compound & symmetry & theory & result \\
\hline
Au3Ni & P63/mmc, No. 194 & MACE-MPA-0 (machine-learned potential) & unit cell volume (8 atoms) 130.8 Å³; volume per atom 16.35 Å³ \\
W2IrRh & Cmmm & BLYP & cell volume 125.4 Å³; number of formula units Z 2; volume per atom 15.68 Å³ \\
YCdCr2O8 & I-4m2, No. 119 & r2SCAN+U & unit-cell volume (Z = 2) 315.4 Å³; volume per atom 13.14 Å³ \\
Hf3CrN4 & R-3m, No. 166 & PBEsol & unit cell volume (hexagonal axes) 253.7 Å³; number of formula units Z 3; volume per atom 10.57 Å³ \\
LaPdIn & P-62m, No. 189 & PET-MAD-S 1.6 (machine-learned potential) & unit cell volume 217.4 Å³; number of atoms in the cell 9 \\
RbS3Cl & R3m & SevenNet-l3i5 (machine-learned potential) & cell volume (hexagonal axes) 482.9 Å³; number of atoms in the cell 15 \\
LaCu2Ga & P63/mmc, No. 194 & PBEsol & unit cell volume 151.1 Å³; number of atoms in the cell 8; volume per atom 18.89 Å³ \\
MgCuO3 & R-3 & PET-OMat-S (machine-learned potential) & unit cell volume (hexagonal axes) 302.5 Å³; number of atoms in the cell 30; volume per atom 10.08 Å³ \\
cobalt triantimonide skutterudite & - & PBE & cell volume (32 atoms) 756.3 Å³; volume per atom 23.64 Å³ \\
ThIr2Si2 & P4/nmm, No. 129 & r²SCAN & volume of the conventional unit cell (Z = 2) 173.3 Å³ \\
Ba2Au3Zn6 & P-62m, No. 189 & r²SCAN & unit-cell volume (11 atoms) 243.6 Å³ \\
Pb2SbBr & R-3m, No. 166 & HSEsol & volume of the unit cell (hexagonal axes) 388.3 Å³; number of atoms in the cell 12; volume per atom 32.36 Å³ \\
As2SO2 & C2 & rev-vdW-DF2 & unit cell volume (Z = 2) 191.4 Å³ \\
FeMoAs2 & Pmn21, No. 31 & PET-OMat-S (machine-learned potential) & cell volume V (Z = 2) 124.1 Å³ \\
NbTe2IBr5 & P-1, No. 2 & r2SCAN+rVV10 & unit cell volume 600.7 Å³; number of formula units Z 2 \\
MgNiV4O8 & Cc & PBE+U & unit-cell volume 626.6 Å³; number of atoms in the cell 56 \\